crystal; space group; functional; incompressibility [GPa]
CaAgCdSi2; I-4m2; PBEsol; 78
Tl2Zn(SO4)2·6H2O; P21/c; r²SCAN; 29